crystal	symmetry	system	theory	remark	result
NaCaSiO4H	P2_1, #4	electrons in the conduction band	HSE06 with spin–orbit coupling	-	thermopower at 600 K for a doping level of 1e+18 cm⁻³ -485 μV K⁻¹; thermopower at 600 K for a doping level of 1e+19 cm⁻³ -290 μV K⁻¹; thermopower at 600 K for a doping level of 1e+20 cm⁻³ -119 μV K⁻¹
Sn7GeO16	Immm, #71	aluminum replacing tin (Al_Sn), Wyckoff site 2a, x = 0, y = 0, z = 0	r²SCAN with HSE06 band edges	further charges may be stable	E_ZPL (electron capture, initial charge 0) 1.87 eV; reorganization energy for electron capture by the q = 0 defect 0.96 eV; average vibrational quantum for electron capture by a centre of charge 0 62 meV; lower limit of the Huang-Rhys parameter for electron capture at q = 0 15.5; classical NMP barrier (e⁻ capture, initial charge state 0) 0.21 eV; peak emission energy E_em for electron capture at charge 0 (if radiative) 0.91 eV
amorphous In0.68Sn0.14Ga0.12Zn0.06O1.54	-	-	r²SCAN+rVV10	a learned potential made the glass	mass density ρ_m 6.604 g/cm³; modulus of elasticity in tension 110.801 GPa; average cation coordination number 5.506; average bond length 2.112 Å; energy of formation -1.794 eV per atom
FeV(BO3)2	R-3	start: r²SCAN	spin-polarised G0W0 from r²SCAN (with r²SCAN+U's spin-orbit coupling added)	-	energy separation between spin-up and spin-down conduction band minima from single-shot GW on r2SCAN with SOC 1.64 eV; energy of the lowest unoccupied d level above the conduction band minimum (G0W0 on r2SCAN, with SOC) 0.00 eV
amorphous Sb0.37S0.63	-	-	r²SCAN+rVV10	a learned potential made the glass	static permittivity ε_s 22.9
InAg4Sc	P6/mmm, #191	-	r2SCAN	-	reflectivity at 450 nm 48 %; reflectivity at 550 nm 40 %; reflectivity at 633 nm 63 %; reflectivity at 650 nm 66 %
Cs2SnP2	Ibam	-	r2SCAN	-	ε_elec from r2SCAN 5.26
KMoCl6	R-3	-	vdW-DF	-	ΔH_f -1.59 eV per atom
Al3CuNiPdZr3	P-6, #174	(11-20) in-plane biaxial strain of +1.5%, no out-of-plane cell relaxation	r2SCAN	-	average nearest-neighbor distance ⟨d_NN⟩ 2.618 Å; shortest Zr–neighbor distance in the first coordination shell 2.709 Å; longest Zr–neighbour distance in the first coordination sphere 3.131 Å
Ta3Fe2Si	Cmcm	-	r2SCAN	-	average volume per atom 14.6 A^3/atom
Ga4Rh4Sr3	I-43m, #217	-	r2SCAN	-	colour parameter L* 76; CIELAB a* 9; b* value 8; colour coordinate C* (CIELAB) 12
Sc2ZnAl3	R-3m	+1.5% biaxial strain in the (0001) plane	HSE06	-	lowest optical-branch frequency at the BZ center (negative for an imaginary mode) 113.2 cm⁻¹
I4/mmm Na3PaF8(001) on Pm-3m SrTiO3(100)	-	-	r²SCAN+rVV10	-	work of separation (WoS) 0.986 J m⁻²; minimum distance across the interface d_min 2.10 Å; interfacial dipole energy -2.67 eV
AlIn3As3Sb	Pmm2, #25	external pressure of 0.5 GPa	N12-SX	-	calculated direct band gap 0.665 eV
NiHf6P2	P-62m, #189	-	r2SCAN	-	average volume per atom 17.9 A^3/atom
RbGeTaS5	P-1, #2	-	r²SCAN+rVV10	-	shortest Ge–S bond length 2.19 Å; shortest Ta–S bond length 2.31 Å; shortest Rb–S bond length 3.38 Å
Ga4IrRh3La2	P-4m2, #115	-	r2SCAN	-	unscreened Drude ħω_p 3.72 eV; unscreened plasma energy (minimum over polarisation directions) 2.78 eV; lowest-energy plasmon 13.43 eV; solar absorptivity of the opaque material 40 %; luminous transmittance of a 10 nm thick film 22 %; hyperbolic bandwidth 0.00 eV
Hg5S3SeTe	Imm2, #44	-	PBEsol	-	average volume per atom 27.7 A^3/atom
MoCs2S4	Pnma, #62	-	r²SCAN+rVV10	-	shortest Mo–S bond length 2.18 Å; shortest Cs–S bond length 3.44 Å
Sn3GaIn4Ba2	P-4m2, #115	-	r2SCAN	-	colour parameter L* 82; CIELAB a* -1; b* value -1; colour coordinate C* (CIELAB) 1
MgBe2Te3	Cc	-	r²SCAN+rVV10 and r²SCAN	-	longitudinal piezoelectric e constant maximised over direction 0.07 C/m2; maximum longitudinal piezoelectric strain coefficient 1.0 pC/N; highest shear-mode piezoelectric charge coefficient 1.6 pC/N; abs(d_h) 0.4 pC/N; highest longitudinal piezoelectric coefficient g 12.9 mV m/N; maximum piezoelectric coupling k² for the thickness mode 0.1 %
La3PS6	Cmc2_1, #36	-	r²SCAN+rVV10	-	P-site V_zz -8.91 ×10²¹ V/m²; EFG asymmetry parameter η at the P site 0.13
CdMgO2	R3m, #160	-	PBEsol	doubtful	m_h* (harmonic average over directions) 0.579 m_0
ZnY5Sb4	I4/m, #87	-	r2SCAN	-	ΔH_f -1.08 eV per atom